Simulation summary

r²SCAN predicts that In9La2Sr (space group #123) has a size of the La NMR quadrupolar coupling C_Q of 2.01 MHz and a max. NQR freq. (La) of 0.430 MHz.
r2SCAN+rVV10 gives NaSbSe2 (space group #15) a size of the Sb NMR quadrupolar coupling C_Q of 229 MHz, a max. NQR freq. (Sb) of 62.0 MHz, a selenium electric field gradient (V_zz) of 26.4 ×10²¹ V/m² and an EFG asymmetry parameter η at the Se site of 0.92.
r2SCAN+rVV10 gives S2SeTlU (space group #59) a size of the S NMR quadrupolar coupling C_Q of 1.32 MHz and a max. NQR freq. (S) of 0.661 MHz.
r2SCAN+U gives Ca2CoO4 (space group Immm) a size of the Co NMR quadrupolar coupling C_Q of 120 MHz and a max. NQR freq. (Co) of 24.5 MHz.
r²SCAN gives HfPd8Sb2 (space group #71) a size of the Sb NMR quadrupolar coupling C_Q of 34.5 MHz and a max. NQR freq. (Sb) of 9.45 MHz.
r2SCAN+rVV10 predicts that GaTe6Th2Tl3 (space group #12) has a size of the Th NMR quadrupolar coupling C_Q of 556 MHz and a max. NQR freq. (Th) of 154 MHz.
r²SCAN gives Ni3PdSb4Sr2 (space group #115) a size of the Pd NMR quadrupolar coupling C_Q of 13.7 MHz and a max. NQR freq. (Pd) of 4.10 MHz.
r²SCAN gives Al6HfNb (space group #123) a size of the Nb NMR quadrupolar coupling C_Q of 68.8 MHz and a max. NQR freq. (Nb) of 11.5 MHz.
r²SCAN predicts that MgNi6Si6 (space group P6/mmm) has a size of the Ni NMR quadrupolar coupling C_Q of 17.7 MHz and a max. NQR freq. (Ni) of 8.90 MHz.
r2SCAN+rVV10 gives C11H12Cl2N2OS (space group #2) a size of the S NMR quadrupolar coupling C_Q of 33.7 MHz and a max. NQR freq. (S) of 18.6 MHz.
r²SCAN gives CuNi4Sb (space group #12) a size of the Sb NMR quadrupolar coupling C_Q of 96.6 MHz and a max. NQR freq. (Sb) of 27.9 MHz.
r2SCAN+rVV10 predicts that Cs2LiSe4Ta (space group #70) has a size of the Li NMR quadrupolar coupling C_Q of 0.045 MHz, a max. NQR freq. (Li) of 0.023 MHz, a tantalum electric field gradient (V_zz) of -6.32 ×10²¹ V/m², an EFG asymmetry parameter η at the Ta site of 0.46, a size of the Ta NMR quadrupolar coupling C_Q of 484 MHz and a max. NQR freq. (Ta) of 101 MHz.
r2SCAN+rVV10 gives HfK2Sc2Te6 (space group #12) a size of the Sc NMR quadrupolar coupling C_Q of 3.77 MHz, a max. NQR freq. (Sc) of 0.805 MHz, a hafnium electric field gradient (V_zz) of -3.69 ×10²¹ V/m², an EFG asymmetry parameter η at the Hf site of 0.52, a size of the Hf NMR quadrupolar coupling C_Q of 301 MHz and a max. NQR freq. (Hf) of 62.6 MHz.
r²SCAN predicts that AlGeSc (space group #63) has a size of the Al NMR quadrupolar coupling C_Q of 6.75 MHz, a max. NQR freq. (Al) of 1.99 MHz, a germanium electric field gradient (V_zz) of 4.16 ×10²¹ V/m², an EFG asymmetry parameter η at the Ge site of 0.33, a size of the Ge NMR quadrupolar coupling C_Q of 19.7 MHz and a max. NQR freq. (Ge) of 3.26 MHz.
r2SCAN+U gives Mg2NiTa2O8 (space group C2/c) a size of the Ni NMR quadrupolar coupling C_Q of 8.76 MHz, a max. NQR freq. (Ni) of 4.38 MHz, a tantalum electric field gradient (V_zz) of 14.6 ×10²¹ V/m², an EFG asymmetry parameter η at the Ta site of 0.35, a size of the Ta NMR quadrupolar coupling C_Q of 1115 MHz and a max. NQR freq. (Ta) of 236 MHz.
r2SCAN+rVV10 gives C16H28CoN2O8 (space group #2) a size of the Co NMR quadrupolar coupling C_Q of 129 MHz and a max. NQR freq. (Co) of 25.8 MHz.
r²SCAN predicts that CaAu6Zn2 (space group P6/mmm) has a size of the Zn NMR quadrupolar coupling C_Q of 22.4 MHz and a max. NQR freq. (Zn) of 6.73 MHz.
r2SCAN+U gives Br4Cs2I2Pu (space group #12) a size of the I NMR quadrupolar coupling C_Q of 302 MHz, a max. NQR freq. (I) of 90.3 MHz, a bromine electric field gradient (V_zz) of 9.06 ×10²¹ V/m², an EFG asymmetry parameter η at the Br site of 0.16, a size of the Br NMR quadrupolar coupling C_Q of 67.7 MHz and a max. NQR freq. (Br) of 34.0 MHz.
r2SCAN+U predicts that CuO8Pu2Zn (space group #65) has a size of the Zn NMR quadrupolar coupling C_Q of 37.1 MHz and a max. NQR freq. (Zn) of 11.1 MHz.
r²SCAN gives AuRuSc2 (space group #123) a size of the Ru NMR quadrupolar coupling C_Q of 84.0 MHz and a max. NQR freq. (Ru) of 25.2 MHz.
r2SCAN+rVV10 predicts that Cs2HfLi2Te4 (space group #21) has a size of the Hf NMR quadrupolar coupling C_Q of 130 MHz, a max. NQR freq. (Hf) of 27.9 MHz, a tellurium electric field gradient (V_zz) of 4.68 ×10²¹ V/m² and an EFG asymmetry parameter η at the Te site of 0.53.
r2SCAN+U predicts that Cr2MnO8Ru (space group #65) has a size of the Cr NMR quadrupolar coupling C_Q of 15.5 MHz, a max. NQR freq. (Cr) of 8.85 MHz, a ruthenium electric field gradient (V_zz) of -11.9 ×10²¹ V/m², an EFG asymmetry parameter η at the Ru site of 0.27, a size of the Ru NMR quadrupolar coupling C_Q of 132 MHz and a max. NQR freq. (Ru) of 39.2 MHz.
r2SCAN+rVV10 gives C6H16Cl4MnN2 (space group #11) a size of the Mn NMR quadrupolar coupling C_Q of 19.1 MHz and a max. NQR freq. (Mn) of 5.25 MHz.
r²SCAN predicts that CoGaMg14 (space group #38) has a size of the Ga NMR quadrupolar coupling C_Q of 3.96 MHz and a max. NQR freq. (Ga) of 2.27 MHz.